{"compound": "Fm-3m MgO(100) on P4/nmm BaHfN2(001)", "method": "r2SCAN+rVV10", "ideal work of separation (W_sep) [J/m2]": 0.725, "shortest distance across the interface [Å]": 2.32, "potential step due to the interface dipole [eV]": 1.85}
{"compound": "NaSr2InCl6", "space_group": "R3", "method": "r2SCAN+rVV10", "In 5s electron count per atom (filled states)": 1.9, "VBM-referenced center of mass of the occupied In 5s partial DOS [eV]": -1.87, "In 5p electron count per atom (filled states)": 0.8, "Cl 3p electron count per atom (filled states)": 5.7, "VBM-referenced center of mass of the occupied Cl 3p partial DOS [eV]": -2.47}
{"compound": "LaPdZnAl2", "space_group": "Imm2", "method": "DFT (r2SCAN)", "bare plasma frequency ωpl [eV]": 4.72, "Fermi-surface rms average of vF [×10⁵ m/s]": 5.57, "figure of merit ρ0λ [×10⁻¹⁶ Ω m²]": 12.9, "min. plasma freq. [eV]": 4.20, "maximum Drude plasma frequency [eV]": 5.00, "product of resistivity and electron mean free path along the most favourable axis [×10⁻¹⁶ Ω m²]": 11.3}
{"compound": "Sr2Cr2F10·H2O", "space_group": "Cmce", "method": "r2SCAN+U", "magnetic ordering temperature in the mean-field approximation [K]": 21, "paramagnetic Curie–Weiss temperature [K]": -9.6, "magnon bandwidth W [meV]": 3.6, "fastest spin-wave speed [km s⁻¹]": 2.1}
{"compound": "SrTiO3", "system": "Na migration by the interstitial mechanism, tetragonal, charge +1", "method": "RPA+ on r2SCAN's orbitals", "remark": "this method missed its lab check", "barrier to long-range migration in 3D [eV]": 0.98}
{"compound": "HfGeW2Si2", "space_group": "Amm2", "method": "MACE-MPA-0 (machine-learned potential)", "remark": "without LO-TO splitting", "highest phonon wavenumber at q = 0 (without LO–TO splitting) [cm⁻¹]": 362}
{"compound": "La2In3Bi3", "space_group": "Pmmm", "method": "r2SCAN+rVV10", "enthalpy of formation [eV atom⁻¹]": -0.64}
{"compound": "Li4Ag5CuCd4In10S24", "space_group": "P1", "method": "r2SCAN+rVV10", "rigidity modulus [GPa]": 16, "tensile modulus [GPa]": 44}
{"compound": "In4AlS6", "space_group": "Cc", "method": "r2SCAN+rVV10", "EFG Vzz (Al) [×10²¹ V/m²]": 0.75, "EFG asymmetry parameter η at the Al site": 0.30, "Al quadrupolar coupling constant CQ (absolute value) [MHz]": 2.65, "position of the highest-frequency peak in the aluminum NQR spectrum [MHz]": 0.783}
{"compound": "ordered Zn0.25Cd0.75O2", "space_group": "R-3", "method": "DFT (r2SCAN)", "remark": "doubtful", "me* [mₑ]": 1.43}
{"compound": "Zr2S", "space_group": "P-3m1", "method": "DFT (PBEsol)", "phonon contribution to the basal-plane electrical resistivity at room temperature [micro-ohm cm]": 45.06, "phonon-induced electrical resistivity in the c direction at room temperature [micro-ohm cm]": 30.50, "electron-phonon coupling constant λ": 0.302, "conduction-electron mean free path at room temperature [nm]": 7.053}
{"compound": "LiSr2Al(CN2)4", "space_group": "C2/c", "method": "DFT (r2SCAN)", "static relative permittivity": 11.3}
{"compound": "Ba3N", "space_group": "Cmme", "method": "DFT (r2SCAN)", "remark": "doubtful", "length of lattice vector c [Å]": 4.352}
{"compound": "Sr2MnO3", "space_group": "C2/c", "system": "-1% biaxial strain in the (001) plane", "method": "DFT (r2SCAN)", "remark": "not the ground state; doubtful", "orientationally averaged effective hole mass (harmonic average) [mₑ]": 4.295}
{"compound": "non-crystalline Al-La-Lu-O-N (cation ratio Al:La:Lu = 57:34:9, N/(N+O) = 0.17)", "method": "r2SCAN+rVV10", "remark": "a learned potential made the glass", "mass density (ρ) [g/cm^3]": 5.083, "tensile modulus [GPa]": 112.430, "average cation coordination number": 5.203, "mean bond length ⟨d⟩ [Å]": 2.164, "energy of formation from the elements [eV atom⁻¹]": -3.086}
{"compound": "AlCr2Se4", "space_group": "Fd-3m", "method": "DFT (r2SCAN)", "interband contribution to ε2 at 3 eV": 3.4, "interband contribution to ε2 at 5 eV": 9.0}
{"compound": "Zn5S4Te", "space_group": "I-4m2", "method": "DFT (PBEsol)", "orientationally averaged effective hole mass (harmonic average) [mₑ]": 0.452, "GH [GPa]": 31.44, "polycrystalline Young's modulus (Hill) [GPa]": 82.26, "elastic stiffness constant C11 [GPa]": 124.8, "elastic stiffness constant C12 [GPa]": 33.63}
{"compound": "Sr2CaWO6", "space_group": "P21/c", "system": "at 300 K", "method": "DFT (r2SCAN)", "phonon thermal conductivity along the a axis [W m⁻¹ K⁻¹]": 2.6, "b-direction phonon thermal conductivity kph [W m⁻¹ K⁻¹]": 2.5, "LTC along the c-axis [W m⁻¹ K⁻¹]": 2.7}
{"compound": "ZrNi6Sn", "space_group": "P4/mmm", "method": "DFT (r2SCAN)", "bare plasma frequency ωpl [eV]": 2.69, "Fermi-surface rms average of vF [×10⁵ m/s]": 3.85, "figure of merit ρ0λ [×10⁻¹⁶ Ω m²]": 28.2, "min. plasma freq. [eV]": 2.63, "maximum Drude plasma frequency [eV]": 2.72, "product of resistivity and electron mean free path along the most favourable axis [×10⁻¹⁶ Ω m²]": 26.8}
{"compound": "Zn5STe4", "space_group": "I-4", "method": "hybrid DFT (HSE06)", "atomic volume [Å³/atom]": 27.0}
{"compound": "F-terminated diamond(111) with a ZrRuSi overlayer", "method": "DFT (r2SCAN)", "areal energy density of the interface [J/m2]": -4.05}
{"compound": "Li2GaAlSe4", "space_group": "I-4", "system": "at 300 K", "method": "DFT (r2SCAN)", "cubic anharmonic force as a percentage of the harmonic force at classical thermal displacements": 20, "Γ_4ph as a percentage of Γ_total for heat-carrying phonons": 12, "coherence contribution to lattice thermal conductivity in percent": 1}
{"compound": "La2Zn2I", "space_group": "R-3m", "method": "r2SCAN+rVV10", "E above hull [meV/atom]": 0.0, "cohesive energy Ec [eV atom⁻¹]": 3.46, "calculated density [g/cm^3]": 6.29, "DFT+SOC formation energy [eV atom⁻¹]": -0.796}
{"compound": "BiNbO4", "space_group": "Pnna", "system": "temperature: 300", "method": "Boltzmann equation in PBEsol", "PBEsol-BTE ⟨κ_lat⟩ at room temperature [W m⁻¹ K⁻¹]": 2.38, "phonon thermal conductivity κph in the direction where it is lowest, from the Boltzmann equation with the PBEsol functional at room temperature [W m⁻¹ K⁻¹]": 2.02, "κL,max/κL,min at room temperature from the PBEsol phonon BTE": 1.43, "average fractional linewidth Γ/ω at room temperature from the phonon BTE with PBEsol force constants [%]": 3.55, "interband tunnelling share of κ_lat at room temperature (Boltzmann equation, PBEsol functional) [%]": 21.37}
{"compound": "LuHf2B2N2", "space_group": "R-3m", "system": "spin-orbit: if heavy", "method": "the bands' velocities (r2SCAN, with PBEsol's spin-orbit correction)", "plasma frequency ωp (r²SCAN, with any spin-orbit correction) [eV]": 4.97}
{"compound": "KNaCd3O4", "space_group": "Cm", "method": "DFT (r2SCAN)", "Cd–O nearest-neighbor distance [Å]": 2.11, "Na–O nearest-neighbor distance [Å]": 2.22, "K–O nearest-neighbor distance [Å]": 2.84}
{"compound": "gallium antimonide-I", "system": "pair made of zinc substituting for gallium and gallium on the antimony site", "method": "hybrid DFT (HSE06)", "(2−/1−) thermodynamic transition level above the valence band edge [eV]": 0.73, "(2−/1−) thermodynamic transition level below the conduction band edge [eV]": 0.03}
{"compound": "BaAl(BO3)F2 (BABF)", "space_group": "P-62c", "method": "DFT (r2SCAN)", "largest electro-optic tensor element rij [pm/V]": 1.18, "maximum electro-optic figure of merit n³r [pm/V]": 5.26, "maximum electro-optic figure of merit n³r/ε (ε along the field) [pm/V]": 0.60}
{"compound": "BaAg2HfSe4", "space_group": "I222", "method": "DFT (PBEsol)", "remark": "without LO-TO splitting", "highest phonon wavenumber at q = 0 (without LO–TO splitting) [cm⁻¹]": 230}
{"compound": "RhPdAs", "space_group": "P4/nmm", "method": "DFT (r2SCAN)", "bulk modulus B [GPa]": 166}
{"compound": "Ba2AgAuSb2", "space_group": "P-6m2", "system": "silicon substituting for antimony (next to 3 Ag), sublattice concentration 1/8", "method": "DFT (r2SCAN)", "energy of substitution [eV]": 1.76}
{"compound": "α-strontium disilicide", "system": "germanium substituting for silicon, sublattice concentration 1/16", "method": "DFT (r2SCAN)", "a-axis lattice constant [Å]": 6.557, "mean distance between the dopant and its 3 nearest neighbours [Å]": 2.461, "volumetric strain based on volume per atom [%]": 0.586}